Simulation summary

| Crystal | Space group | Theory | Result |
|---|---|---|---|
| LuY3S6 | P2_1/m | r²SCAN+rVV10 | shear modulus 44 GPa; Young's modulus 112 GPa |
| W6MoCr | Cmmm | r2SCAN | nearest neighbours (W–W) 2.69 Å; nearest neighbours (W–Cr) 2.70 Å; nearest neighbours (W–Mo) 2.72 Å |
| Y2SiS | I4_1/amd | MACE-MPA-0 (machine-learned potential) | lowest optical phonon at the zone centre (negative if imaginary) 91.61 cm⁻¹ |
| Pmn21 Te2SO7(110) on P42/mnm SnO2(101) | - | r²SCAN+rVV10 with HSE06 band edges | valence offset (film less substrate) 0.516 eV; conduction offset (film less substrate) 2.49 eV |
| TaPd6Cu5 | Pmmm | r2SCAN | net magnetic moment 0.00 μB per atom |
| CaScPt2Al | I-4m2 | r2SCAN | colour CIELAB (L*) 70; colour CIELAB (a*) 5; colour CIELAB (b*) 1; colour CIELAB (C*) 5 |
| YZr2N3 | I4/mmm | r2SCAN | volume 12.8 Å³ per atom |
| Na6BaBr8 | Fm-3m | r²SCAN + SOC | valence spin splitting 0.00 meV; valence spin splitting coefficient α 0.00 eV Å; conduction spin splitting 0.00 meV; conduction spin splitting coefficient α 0.00 eV Å |